First-principles data

Formula; Space group; Method; Result
Sr2BiI; R-3m; r2SCAN+rVV10; volume of the conventional unit cell (hexagonal axes, 12 atoms) 483.1 Å³
manganese tin vanadium oxide (MnSnVO6); P21212; r2SCAN+U+rVV10; "unit cell volume 754.6 Å³; number of formula units Z 8; volume per atom 10.48 Å³"
europium palladium silicide (EuPd2Si2); I4/mmm; MACE-MPA-0 (machine-learned potential); "unit-cell volume (10 atoms) 181.3 Å³; volume per atom 18.13 Å³"
Zr2SSe3; Pm; r2SCAN+D3(BJ); "unit cell volume 149.3 Å³; number of formula units Z 1"
Li6O2(O2); C2/m; DFT-r2SCAN; "volume of the unit cell 664.0 Å³; number of formula units Z 8"
1T-nickel ditelluride; -; r2SCAN+rVV10; "unit cell volume 67.86 Å³; number of atoms in the cell 3"
Sr2C6(CO3)I2; Amm2; r2SCAN+rVV10; conventional cell volume (Z = 2) 501.2 Å³
hafnium zirconium tantalum oxide (Hf2ZrTaO8); Pmm2; DFT-PBE; volume of the conventional unit cell (12 atoms) 134.1 Å³
lithium zinc phosphide; Cmc21; DFT-HSE06; "volume of the conventional unit cell (12 atoms) 182.5 Å³; volume per atom 15.21 Å³"
RbCdCO3F; P-6m2; DFT-r2SCAN; "volume of the conventional unit cell 102.8 Å³; number of formula units Z 1; volume per atom 14.68 Å³"
cadmium zinc telluride (Cd3ZnTe4); P3m1; rev-vdW-DF2; "unit cell volume 275.8 Å³; number of formula units Z 1"
Zn2SiGeP4; I-4; DFT-HSE06; "volume of the conventional unit cell 313.6 Å³; number of atoms in the cell 16"